Calculations on Y$_{3}$PtZn$_{3}$ (Imm2, No. 44) with r²SCAN yield a magnetisation μ$_{0M}$ of 0.034 T and a spin polarisation at the Fermi level of 4 %. With r²SCAN, we obtain for GaO (Imm2, No. 44) (-0.5% uniaxial strain along [010]) a length of lattice vector a of 3.083 Å, a b-axis length of 8.110 Å, a lattice constant c of 4.878 Å, a ρ of 4.669 g/cm^3, an average nearest-neighbor distance of 1.891 Å and a shortest center-to-vertex distance in the O coordination polyhedron of 1.891 Å. Calculations on the CdSe(10$\bar{1}$0) (P6$_{3}$mc)/Al$_{2}$O$_{3}$(0001) (R$\bar{3}$c) interface with r2SCAN+rVV10 with HSE06 band edges yield a valence-band edge of the film above that of the substrate of 3.19 eV and a conduction-band edge of the film above that of the substrate of -3.54 eV. With r2SCAN+U, we obtain for Cu$_{3}$FeO$_{6}$ (Cmmm, No. 65) an electric field gradient V$_{zz}$ at Fe of 9.68 ×10²¹ V/m² and a quadrupole asymmetry parameter for iron of 0.43. Calculations on YIn3S6 (P21/m) with r2SCAN + spin-orbit coupling yield an intrinsic σ/τ at 900 K of 0.00040 ×10¹⁸ per Ω m s. Calculations on Li$_{2}$Ca$_{4}$Si$_{4}$O$_{13}$ (P$\bar{1}$, No. 2) with r²SCAN yield a hull distance of 4 meV per atom, a cohesive energy per atom of 6.06 eV per atom and a ρ of 2.90 g/cm^3. Calculations on Y$_{2}$CuZn$_{3}$Al$_{4}$ (P$\bar{4}$m2, No. 115) with r²SCAN yield a mean atoms-in-molecules (AIM) charge on Y of 1.64 e, a mean atoms-in-molecules (AIM) charge on Cu of -1.44 e, a mean atoms-in-molecules (AIM) charge on Zn of -1.78 e and a mean atoms-in-molecules (AIM) charge on Al of 0.88 e. With r²SCAN, we obtain for Ra$_{3}$EuTa$_{2}$O$_{9}$ (P$\bar{3}$m1, No. 164) an electric field gradient V$_{zz}$ at Eu of -9.01 ×10²¹ V/m², a quadrupole asymmetry parameter for europium of 0.00, a Eu quadrupolar coupling magnitude of 197 MHz, a frequency of the uppermost Eu NQR line of 59.0 MHz, an electric field gradient V$_{zz}$ at Ta of 4.70 ×10²¹ V/m² and a quadrupole asymmetry parameter for tantalum of 0.00. With HSE12+SOC, we obtain for ordered Cd$_{0.6}$Zn$_{0.4}$Se$_{0.4}$Te$_{0.6}$ (Imm2, No. 44) (+2% biaxial strain in the (010) plane) an atomic volume of 30.6 A^3/atom. Calculations on BaTl$_{2}$W$_{2}$O$_{8}$ (R$\bar{3}$m, No. 166) with SevenNet-0 (machine-learned potential) yield a single-crystal elastic constant C11 of 29.31 GPa, a single-crystal elastic constant C12 of 27.52 GPa, a single-crystal elastic constant C13 of 17.71 GPa, a single-crystal elastic constant C33 of 55.44 GPa, a single-crystal elastic constant C44 of 3.53 GPa and a maximum phonon frequency at Γ (simulation cell) of 875.8 cm-1. With r²SCAN, we obtain for Sc$_{5}$HfZn$_{6}$ (Cmmm, No. 65) an enthalpy of formation of -0.37 eV per atom. Calculations on the Sc$_\text{Sn}^{×}$ defect in MgSc$_{2}$Sn$_{2}$ (P4/mbm, No. 127) (30-atom cell, from the pure elements) with HSE06 (remark: doubtful: it includes the strain energy of another functional's geometry) yield a formation energy E$_{f}$ of 2.50 eV. Calculations on SrNiF$_{4}$ (P2$_{1}$/c, No. 14) with r2SCAN+U yield a c-axis electron effective mass of 10 mₑ and an electron effective mass m$_{e}$* along the b direction of 33 mₑ. Calculations on C$_{4}$H$_{9}$CdCl$_{3}$N$_{2}$O (P2$_{1}$/c, No. 14) with r2SCAN+rVV10 yield a m$_{e}$* of 0.91 mₑ. With r²SCAN, we obtain for LiAgTc$_{2}$O$_{8}$ (P$\bar{3}$m1, No. 164) a m*$_{DOS}$ (electrons) of 11 mₑ, an effective density of states for electrons at room temperature of 9.1e+20 per cm³, an E$_{CB2}$ − E$_{CB1}$ of 0.03 eV, an effective mass of a hole (m*$_{h}$) of 11 mₑ, a density of states effective mass of holes of 19 mₑ and an effective density of states for holes at room temperature of 2.1e+21 per cm³. With r²SCAN, we obtain for MgScZr2N4 (I-4m2) an optical transmission window width above the lowest-energy plasmon of 0.86 eV, a spectral width of the hyperbolic region of 0.07 eV, a CIE 1976 a,b chroma of 26, a CIELAB lightness of 41, a red–green coordinate a* of -1 and a yellowness (b*) of -26. Calculations on Ca$_{2}$FePdO$_{6}$ (P2$_{1}$/c, No. 14) with HSE06 yield a largest absolute integrated magnetization in any Fe atomic sphere of 3.47 μ_B. Calculations on rock-salt KBr with PBEsol yield a relative permittivity ε$_{r}$ (electronic contribution, averaged over directions) of 2.615, a zero-frequency electronic refractive index (directional average) of 1.617 and a Δn (n$_{e}$ − n$_{o}$) of 0.000. When it is measured, the electronic permittivity is 2.33 (NaCl type) and the refractive index is 1.5594 (fcc, at 589 nm). With r²SCAN, we obtain for NiSi on an AlGaN$_{2}$(10$\bar{1}$0) substrate a specific interfacial energy of 1.17 J m-2. With r²SCAN, we obtain for CaBePu$_{2}$N$_{4}$ (Cmcm, No. 63) a DOS at the Fermi level of 0.14 per eV per atom. Calculations on ordered Hf$_{0.2}$Zr$_{0.8}$Zn (P4/mmm, No. 123) with PBEsol yield a frequency of the lowest Γ-point optical mode (negative values denote imaginary frequencies) of 58.60 cm-1. With MS2, we obtain for cubic Y2O3 (Ia-3) an enthalpy of formation of -3.68 eV per atom. As measured, it has a formation enthalpy of -1905 kJ/mol (cubic, 298 K). Calculations on Ge7Si (P-43m) with LDA yield an enthalpy of formation of 0.01 eV per atom. With r²SCAN, we obtain for double perovskite Ba$_{2}$LuReO$_{6}$ an absolute value of the spin moment μ$_{S}$ at the Re site (SOC included) of 0.84 μ_B. Calculations on monoclinic NaSbS$_{2}$ with r²SCAN yield an enthalpy of formation of -0.81 eV per atom. Calculations on Au$_{6}$Zn$_{12}$Sn (R$\bar{3}$m, No. 166) with r²SCAN yield an interband imaginary permittivity ε″ at 3 eV of 7.5 and an interband imaginary permittivity ε″ at 5 eV of 3.3. With r²SCAN, we obtain for KBa2RhH8 (P-3m1) a r2SCAN band gap without spin-orbit coupling of 2.11 eV. Calculations on amorphous Si52B42C6 at 2.485 g/cm³ with r2SCAN+rVV10 (remark: a learned potential made the glass) yield a Cahill-Pohl lower limit to the thermal conductivity at room temperature of 1.4 W/(m·K), a high-T Cahill-Watson-Pohl minimum thermal conductivity of 1.9 W/(m·K), a longitudinal acoustic (LA) sound velocity v$_{LA}$ of 9.05 km/s and a shear wave speed of 5.23 km/s. With r2SCAN with HSE06 band edges, we obtain for Er on GaP(001) (remark: this method failed a lab check: a barrier's change between two contacts on one III–V crystal; this method failed a lab check: a barrier's change between two nitrides or other such compounds on Si or Ge; 4f levels left out) an E$_{c}$ − E$_{F}$ at the interface of 0.743 eV and an E$_{F}$ − E$_{v}$ at the interface of 1.49 eV. Calculations on NbCuAl (P4/nmm, No. 129) with PBEsol yield a single-crystal elastic constant C33 of 239.8 GPa, a single-crystal elastic constant C44 of 48.90 GPa, a direction-averaged ω$_{p}$ of 4.540 eV, a basal-plane Drude plasma energy ħω_p of 5.101 eV, a Drude plasma energy ħω_p along the c axis of 3.127 eV and a mean ρ$_{0}$ × λ over crystal directions of 11.35 10⁻¹⁶ Ω m². Calculations on holes in the valence band of Ba$_{2}$Bi$_{2}$S$_{5}$ (C2/m, No. 12) with r2SCAN + spin-orbit coupling (remark: The undoped crystal's own electrons and holes change the coefficient by 10 μV/K or more up to 10¹⁸ per cm³ at 900 K, and the second set's often at heavier doping and lower temperature too. Those values hang on the gap, and on giving electrons and holes the same relaxation time. r2SCAN usually makes a gap too narrow. HSE06 gives these bands a gap of 1.28 eV) yield a maximum S²σ/τ at room temperature for abs(S) ≥ 100 μV/K of 14 ×10¹⁰ W/(m K² s). With r²SCAN, we obtain for SrPt$_{2}$ZnAl (I$\bar{4}$m2, No. 119) a real part of the dielectric constant at a wavelength of 633 nm of -9.0 and an ε$_{2}$ at 633 nm of 16.